Simulation summary

r2SCAN meta-GGA gives CaLuSe2 (R-3m) a theoretical density of 6.53 g/cm^3, a cohesive energy of 4.91 eV atom⁻¹ and an electronic DOS g(EF) of 0.341 per eV per atom.

r²SCAN+rVV10 predicts that PbSn(CN2)2 (Pmc21) has a splitting between the top two valence bands at the VBM of 0.31 eV, a closest approach in energy of the next band to the lowest conduction band in the vicinity of the CBM of 0.00 eV, a minimum energy spacing between the highest and second-highest valence bands near the band edge of 0.00 eV, a minimum in-plane hole mass mh* of 0.26 m₀ and an in-plane hole effective mass anisotropy (max/min) of 16.7.

DFT (PBEsol) gives MgRu2 (Fd-3m) a theoretical density of 8.040 g/cm^3, an average nearest-neighbor distance ⟨dNN⟩ of 2.694 Å, a lattice parameter a of 7.206 Å and a mean bond length between the Ru site and its 6 nearest neighbours of 2.548 Å.

r2SCAN meta-GGA predicts that Be3PN (Imma) has a theoretical density of 2.64 g/cm^3, a signed distance to the hull of all other phases (positive above) of 359 meV per atom and a cohesive energy of 4.33 eV atom⁻¹.